Ge2Pd3SiTi3 [P-62m, hexagonal] by r2SCAN-L → cell volume V 138.7 Å³, number of formula units Z 1
FeRbSe2 [C2/c, monoclinic] by GAM → cell volume V 514.3 Å³, number of atoms in the cell 16
CuSSb [Pmn2_1, orthorhombic] by r²SCAN → cell volume V 118.0 Å³, number of formula units Z 2
MgTiP2O8 [C2/m] by MACE-MPA-0 (machine-learned potential) → cell volume V (Z = 2) 275.5 Å³
F12Ga3LiRb2 [R-3m, rhombohedral] by r²SCAN → cell volume V (hexagonal axes, 54 atoms) 776.0 Å³
Pb2GeSe3 [C2/m] by r²SCAN → cell volume V (12 atoms) 325.2 Å³
ZrV2N3 [Immm] by GGA-PBEsol → cell volume V (12 atoms) 115.9 Å³
DyTl3 [Pm-3m, cubic] by r²SCAN → cell volume V (Z = 1) 105.0 Å³, volume per atom 26.24 Å³